| Compound | Symmetry | System | Functional | Remark | Result | experimental value |
|---|---|---|---|---|---|---|
| NbTi3Sb2P2 | No. 156 | +1.5% uniaxial deformation along [0001] | r2SCAN meta-GGA | - | lowest zone-centre optic mode frequency (negative when imaginary) 95.54 cm⁻¹ | - |
| Sc2Pd | P-62m | - | r2SCAN meta-GGA | - | orbital-resolved DOS at EF for Sc 3d (eV⁻¹ per Sc atom) 1.30; orbital-resolved DOS at EF for Pd 4d (eV⁻¹ per Pd atom) 0.15 | - |
| T′-Sm2CuO4 | I4/mmm | - | r2SCAN shifted to the HSE06 gap | 4f levels left out | calculated absorption onset relative to the band gap 0.79 eV; optical absorption edge at 10 μm⁻¹ (direct transitions only) 3.26 eV; 589 nm absorption coefficient due to k-conserving transitions 0.00 per μm; photovoltaic efficiency limit of a 0.5 μm film from direct optical transitions 2.1 % | - |
| YVN2 | P63/mmc | - | r2SCAN meta-GGA | - | Vzz at the Y nucleus -5.90 ×10²¹ V/m²; EFG asymmetry parameter η at the Y site 0.02; Vzz at the V nucleus 2.19 ×10²¹ V/m²; EFG asymmetry parameter η at the V site 0.94; magnitude of the V quadrupole coupling constant 2.75 MHz; maximum vanadium nuclear quadrupole resonance (NQR) frequency 0.534 MHz | - |
| Co7Pt6 | No. 166 | - | r2SCAN meta-GGA | - | magnitude of the Co spin magnetic moment with spin-orbit coupling 2.12 μB; net spin magnetic moment including spin–orbit interaction 15.99 μB per formula unit | - |
| Ce2In | P63/mmc | - | r2SCAN meta-GGA | - | calculated electronic band gap 0.00 eV | - |
| MgZnTe2 | No. 8 | holes in the valence band | HSE06 with spin–orbit coupling | - | S (600 K, doping 1e+18 cm⁻³) 589 μV K⁻¹; S (600 K, doping 1e+19 cm⁻³) 393 μV K⁻¹; S (600 K, doping 1e+20 cm⁻³) 208 μV K⁻¹; S (600 K, doping 1e+21 cm⁻³) 67 μV K⁻¹ | - |
| Lu2Rh3Cd | No. 164 | - | r2SCAN meta-GGA | - | Cd 4d orbital occupancy per atom 9.9; Cd 4d-band center vs. EF (occupied states) -8.77 eV | - |
| Ba3PbCl8 | I4/mmm | - | r2SCAN+rVV10 | - | me* 1.10 mₑ | - |
| V3MoO6 | No. 155 | - | r2SCAN meta-GGA | - | compression modulus 218 GPa | - |
| TeSe2 | No. 5 | nanosheet, 1 monolayer | HISS | - | me* 0.41 mₑ | - |
| X2-Sc2SiO5 | No. 15 | - | HSE06 hybrid DFT | - | calculated electronic band gap 6.43 eV | - |
| Bi8Se3 | No. 166 | - | TM | doubtful: it includes the strain energy of another functional's geometry | enthalpy of formation -0.18 eV atom⁻¹ | - |
| Rb4OsO4 | C2/m | - | HSE06 hybrid DFT | - | calculated direct band gap 2.17 eV | - |
| RbO2Cl | No. 63 | using the KO2Cl cell parameters | HSE06+BSE | - | EB of the lowest-lying direct exciton 3.129 eV; lowest bright exciton energy 3.885 eV | - |
| HfH2Te | No. 160 | - | HSE06, on the structure from r2SCAN+rVV10 | - | electronic contribution to the relative permittivity at the HSE06 level 15.36 | - |
| Cs2Tl3NpO6 | No. 12 | - | r2SCAN meta-GGA | - | enthalpy of formation -1.81 eV atom⁻¹ | - |
| scheelite CaWO4 | - | - | BEEF-vdW | - | enthalpy of formation -2.72 eV atom⁻¹ | formation enthalpy -1623 kJ/mol (298 K) |
| BaHf(AsO4)2 | C2/m | - | r2SCAN meta-GGA | - | E(VB) − E(VB−1) 0.03 eV | - |
| Sr2Pb2HoCu3O8 | No. 14 | - | r2SCAN+U | - | Vzz at the Sr nucleus -0.82 ×10²¹ V/m²; EFG asymmetry parameter η at the Sr site 0.87; magnitude of the Sr quadrupole coupling constant 6.05 MHz; maximum strontium nuclear quadrupole resonance (NQR) frequency 0.944 MHz; Vzz at the Pb nucleus -47.6 ×10²¹ V/m²; EFG asymmetry parameter η at the Pb site 0.37 | - |
| HfTiSi4 | No. 22 | - | DFT (PBEsol) | - | calculated electronic band gap 0.00 eV | - |
| YCuSe2 | No. 12 | - | r2SCAN meta-GGA | - | stiffness coefficient c46 -8.1 GPa | - |
| ScPtSb(110) on top of hexagonal MoTe2(0001) | - | - | r2SCAN+rVV10 | - | work of separation (WoS) 0.607 J m⁻²; d_min (film–substrate) 2.71 angstrom; interface dipole -0.0681 eV | - |
| InAsS3 | No. 36 | - | r2SCAN+rVV10 | - | In 5s orbital occupancy per atom 0.9; barycentre of the filled part of the In 5s band referenced to the valence band edge Ev -6.46 eV; In 5p orbital occupancy per atom 1.6; As 4s orbital occupancy per atom 1.9; barycentre of the filled part of the As 4s band referenced to the valence band edge Ev -10.01 eV; As 4p orbital occupancy per atom 2.6 | - |
| Sr6Pd2Au | No. 162 | (0001)-oriented surface, half a plane of Au termination above 3 Sr | r2SCAN meta-GGA | - | surface energy 0.47 J m⁻² | - |
| Cs2TaCl4F2 | C2/m | - | r2SCAN+rVV10 | - | site-averaged Ta spin moment (incl. induced contributions) 1 μB | - |
| zinc-blende InAs | - | temp. 300 K | r2SCAN+rVV10 | - | wavenumber below which vibrational modes carry 50% of the heat current 36 cm⁻¹; wavenumber below which vibrational modes carry 90% of the heat current 71 cm⁻¹ | - |
| Hf2ZrGeO8 | No. 121 | - | r2SCAN meta-GGA | - | maximum harvesting FOM (e31,f)²/(ε_0ε_r) 134 GPa | - |
| Gd2(SO4)3 | R-3c | - | HSE06 hybrid DFT | - | calculated direct band gap 7.63 eV | - |
| Cr3Ge | Pm-3n | - | r2SCAN meta-GGA | - | unit cell dimension a 4.547 angstrom; density 8.078 g/cm³; mean nearest-neighbour distance 2.340 angstrom; average nearest-neighbor distance around Cr (CN = 14) 2.642 angstrom | a = 4.614 Å (β-W type), density 7.28 g/cm³ (cubic) |
| Fe5O8 | No. 12 | - | r2SCAN+U shifted to the HSE06 gap | - | RI at 589 nm (along b) 2.45; refractive index for 589 nm light polarised parallel to the a-axis 2.58; refractive index at 589 nm normal to the ab plane 2.86 | - |
| BaSr2ZnSi2O8 | No. 164 | (11-20) in-plane biaxial strain of -2.25% | r2SCAN meta-GGA | - | strain energy 10.36 meV atom⁻¹; average in-plane stress (σxx + σyy)/2 (tensile > 0) -5.857 GPa | - |